Calculations on Lu2TiO5 (Pnma) with HSE06 yield a calculated min. direct gap of 5.25 eV.

Calculations on TiAl3-type VPt3 (biaxial ε∥ = +2%, (100) plane) with HSE06 yield a calculated energy band gap of 0.00 eV.

Calculations on Rb2CeSc2S6 (C2/m) with r2SCAN+rVV10 yield a formation energy relative to the convex hull of 19 meV/atom, a cohesive energy of 5.02 eV/atom and a ρ_calc of 3.29 g/cc.

Calculations on PbLa3W6O24 (P1) with HSE06 yield an E_f of -2.44 eV/atom.

Experiment gives Mg2Ge (Fm-3m) a C44 of 47 GPa (single crystal, 298 K, adiabatic). Calculations on antifluorite magnesium germanide (Fm-3m, No. 225) with vdW-DF-cx yield a C33 of 112 GPa, a C44 of 43.7 GPa and a C66 of 43.7 GPa.

Calculations on chlorine substituting for oxygen (6-fold site) in monoclinic Ca4O3F2 (C2/m, No. 12) (on 1 of 9 sublattice sites) with LDA (remark: doubtful: it includes the strain energy of another functional's geometry) yield an energy of substitution of 3.89 eV.

With r²SCAN, we obtain for orthorhombic La11Ni4In9 (Cmmm, No. 65) a worst-axis resistivity scaling figure of merit ρ0 × λ of 75.5 ×10⁻¹⁶ Ω m².

Calculations on tetragonal RuBi4 (P4/nbm, No. 125) with r2SCAN+rVV10 yield a mean atoms-in-molecules (AIM) basin volume for Ru of 20.1 Å^3 and a mean atoms-in-molecules (AIM) basin volume for Bi of 28.1 Å^3.

Calculations on rhombohedral Ge5Te6 (R-3m, No. 166) with r2SCAN+rVV10 yield a bare conduction-electron plasma energy Ep of 3.33 eV, a minimum Drude plasma frequency over polarization directions of 2.66 eV, a solar absorptance of an opaque sample of 39 %, a visible light transmittance of a 10 nm film of 8 % and a mean imaginary dielectric constant ε₂ due to interband transitions at wavelengths of 800 to 2500 nm of 17.

With PBEsol, we obtain for orthorhombic GaAl2N3 (Immm, No. 71) (uniaxial strain ∥ [010]: -2.4%) a volume per atom of 8.6 A^3/atom.

With r²SCAN, we obtain for rhombohedral CuMn3Cr8Se16 (R3m, No. 160) (remark: metallic, and in good metals electrons carry most of the heat) a ratio of bulk modulus to shear modulus of 2.79, a longitudinal wave velocity of 4.58 km/s, a transverse acoustic velocity of 2.25 km/s, an average sound velocity of 2.53 km/s, a Debye temperature TD of 272 K and a minimum lattice thermal conductivity κ_min of 0.66 W m⁻¹ K⁻¹.

Calculations on LaAg5 (F-43m) with HISS+SOC yield a calculated energy band gap of 0.00 eV.

With r²SCAN, we obtain for tetragonal BaZn2GeSi (I4mm, No. 107) an E_f of -0.39 eV/atom.

Calculations on CrAg3Te4 (P-43m) with PET-OMat-S (machine-learned potential) yield a lowest zone-center optical phonon frequency (negative if imaginary) of 32.11 cm-1.

With r2SCAN with HSE06 band edges, we obtain for interstitial H in BaGe2O5 (Cmce) (in the growth that favours it most) (remark: further charges may be stable) a formation energy in the +1 charge state with the Fermi level at the valence band maximum of -2.39 eV and a formation energy in the -1 charge state with the Fermi level at the valence band maximum of 5.36 eV.

Calculations on trigonal TaNbCTe2 (P3m1, No. 156) with r2SCAN+rVV10 yield a plasma frequency ωp of 2.38 eV, a vF,rms of 4.95 ×10⁵ m/s, a figure of merit ρ0λ of 45.3 ×10⁻¹⁶ Ω m², a lowest plasma frequency ωp of 0.97 eV, a ħω_p (max) of 2.84 eV and a figure of merit ρλ along the optimal transport axis of 32.6 ×10⁻¹⁶ Ω m².

With r2SCAN+SOC, we obtain for BaSrPdO3 (Imm2) a spin splitting of the valence band of 4 meV, a k-linear spin-splitting coefficient of the valence band of 0.12 eV Å, a conduction-electron spin splitting of 0.00 meV and a conduction-band spin-splitting coefficient α of 0.26 eV Å.

Calculations on orthorhombic Sm2Al3Ge4 (Cmce, No. 64) with r²SCAN yield a ρ_calc of 6.29 g/cc, an E_hull (compound itself excluded from the hull) of 53 meV/atom and a DOS at the Fermi level of 0.23 per eV per atom.

With HISS, we obtain for the (100) orthorhombic LaAgZn2 surface (Pnma, No. 62) (film 10.5 angstroms in thickness) (remark: doubtful: it includes the strain energy of another functional's geometry) a specific surface energy of 1.04 J/m2.

With r2SCAN with HSE06 band edges, we obtain for TiGa3 on an AlGaN2(0001) substrate (remark: this method failed its lab check) an n-type barrier height of 0.79 eV and a p-type barrier height of 3.39 eV.

With r²SCAN, we obtain for Mg5Ag4Au (P4/mmm) a number of electrons in occupied 4d states per Ag atom of 9.9, a DOS-weighted average of E − EF over occupied Ag 4d states of -5.38 eV, a number of electrons in occupied 5d states per Au atom of 9.8 and a DOS-weighted average of E − EF over occupied Au 5d states of -5.10 eV.

Calculations on Pnma Mg2SiO4(100) on Pmc21 ScAlN2(100) [wurtzite (11-20)] with r2SCAN+rVV10 yield a work of separation of 1.51 J/m2, a shortest interfacial contact distance of 2.03 Å and an interface dipole potential step ΔV of -0.988 eV.

Calculations on triclinic Cu5V2O10 (P-1, No. 2) with r2SCAN+U yield a B0 of 67 GPa.

With r2SCAN with HSE06 band edges, we obtain for chlorine substituting for oxygen in brannerite-type cadmium metavanadate (4i position, fractional coordinates 0.33, 0, 0.87) (remark: further charges may be stable) a (+/0) CTL above the VBM of 2.36 eV and a donor ionization energy (+/0) of 1.33 eV.

Calculations on RbAcRhO3 (C2/m) with r²SCAN yield a largest local spin moment inside an integration sphere of 0.56 μ_B.

Calculations on monoclinic WMo2Ga8 (C2/m, No. 12) with r²SCAN yield an ε2 at 0.5 eV excluding the intraband (Drude) term of 10, an ε2 at 0.75 eV excluding the intraband (Drude) term of 9.3, an ε2 at 1 eV excluding the intraband (Drude) term of 10, an ε2 at 1.25 eV excluding the intraband (Drude) term of 13, an ε2 at 1.5 eV excluding the intraband (Drude) term of 14 and an ε2 at 2 eV excluding the intraband (Drude) term of 19.

Calculations on orthorhombic Sr2PdBi3 (Pmm2, No. 25) with r2SCAN+rVV10 yield a L* value of 74, an a* of -2, a CIE b* of -1 and a C* (CIELAB color) of 2.

With r²SCAN, we obtain for monoclinic MgZn4Al2 (C2/m, No. 12) a lowest zone-center optical phonon frequency (negative if imaginary) of 81.35 cm-1.

With r²SCAN, we obtain for orthorhombic YbMgGe (Pnma, No. 62) a mean atoms-in-molecules (AIM) basin volume for Yb of 18.5 Å^3, a mean atoms-in-molecules (AIM) basin volume for Mg of 7.5 Å^3 and a mean atoms-in-molecules (AIM) basin volume for Ge of 40.9 Å^3.

Calculations on orthorhombic strontium uranate (Pbcm, No. 57) with r²SCAN yield an rms vibrational amplitude of Sr in the a direction at 298 K of 0.093 Å, an rms vibrational amplitude of Sr in the b direction at 298 K of 0.099 Å, a root-mean-square displacement of strontium along the c axis at 298 K of 0.107 Å, an rms vibrational amplitude of U in the a direction at 298 K of 0.072 Å, an rms vibrational amplitude of U in the b direction at 298 K of 0.067 Å and a root-mean-square displacement of uranium along the c axis at 298 K of 0.063 Å.

Calculations on conduction-band electrons in trigonal Sc2WO6 (P321, No. 150) with r2SCAN+SOC yield a maximum power factor divided by relaxation time at 300 K of 4.3 ×10¹⁰ W/(m K² s), a maximum power factor divided by relaxation time at 600 K of 6.4 ×10¹⁰ W/(m K² s) and a maximum power factor divided by relaxation time at 900 K of 7.6 ×10¹⁰ W/(m K² s).

With r²SCAN, we obtain for the (10-1) monoclinic Ca3Dy2O6 surface (C2/m, No. 12) (remark: 4f levels left out) a VBM depth below vacuum of 4.63 eV.